Ag2Ni3Mn3FePd(AsO4)2(PO4)4 (C2), temperature: 300, mass of: Ag, mass: 23.0
functional: Boltzmann equation in r2SCAN+U, with Ag's mass set to 23
remark: without scattering by spins
directionally averaged κL at 300 K from the r2SCAN+U phonon BTE with one element's mass altered: 2.09 W/(m·K)
average κL without isotope scattering at 300 K (r2SCAN+U BTE, one element's mass changed): 2.10 W/(m·K)

MgNi₄O₈ (magnesium nickel oxide) (R3̄m), temperature: 300, mass of: Mg, mass: 184.0
functional: Boltzmann equation in r2SCAN+U, with Mg's mass set to 184
remark: without scattering by spins
directionally averaged κL at 300 K from the r2SCAN+U phonon BTE with one element's mass altered: 19.54 W/(m·K)
phonon thermal conductivity κph in the best heat-conducting direction at 300 K with the mass of one atomic species altered (Boltzmann transport, r2SCAN with a Hubbard U correction): 25.25 W/(m·K)
lattice thermal conductivity along the least conductive direction at 300 K (BTE, r2SCAN+U, atomic mass of one element modified): 8.11 W/(m·K)
ratio of κph in the most conductive direction to that in the least conductive at 300 K with one element assigned a different mass (BTE, r2SCAN with Hubbard U): 3.11
average κL without isotope scattering at 300 K (r2SCAN+U BTE, one element's mass changed): 20.81 W/(m·K)
lattice thermal conductivity along the a axis at 300 K from the Boltzmann transport equation using r²SCAN+U, with the mass of one element altered: 25.25 W/(m·K)